DFT results

LDA gives TaMoRuPt [No. 47] (remark: doubtful: it includes the strain energy of another functional's geometry) a ΔH_f of -0.36 eV/atom.
r²SCAN+rVV10 predicts that ordered Y3SiTe1.5Se0.5 [No. 12] has a ΔH_f of -1.53 eV/atom.
r²SCAN+rVV10 gives CoNi2P [No. 82] a ΔH_f of -0.38 eV/atom.
PET-OMat-S (machine-learned potential) gives ordered Cd0.8Zn0.2Se [No. 82] a ΔH_f of -0.64 eV/atom.
r²SCAN predicts that LaZrSbO6 [No. 163] has a ΔH_f of -2.92 eV/atom.
r²SCAN predicts that Yb5Pd2 [No. 15] has a ΔH_f of -0.58 eV/atom.
r²SCAN predicts that ordered K0.75Na0.25AgNO3F [No. 6] has a ΔH_f of -1.04 eV/atom.
r²SCAN predicts that W2Ga [No. 63] has a ΔH_f of 0.18 eV/atom.